## hexagonal Sc3ZnGa3Ge2 (P-62m, hexagonal)
r2SCAN results
Sc 3d contribution to N(EF) in states per eV per Sc atom: 0.80
Zn 3d contribution to N(EF) in states per eV per Zn atom: 0.018
Ga 4s contribution to N(EF) in states per eV per Ga atom: 0.033
Ga 4p contribution to N(EF) in states per eV per Ga atom: 0.16
Ge 4s contribution to N(EF) in states per eV per Ge atom: 0.010
Ge 4p contribution to N(EF) in states per eV per Ge atom: 0.16

## monoclinic Tl2CaF8 (C2/m, monoclinic)
HSE06 results
theoretical min. direct gap: 4.91 eV
theoretical band gap with SOC: 4.83 eV
theoretical SOC-corrected minimum direct gap: 4.90 eV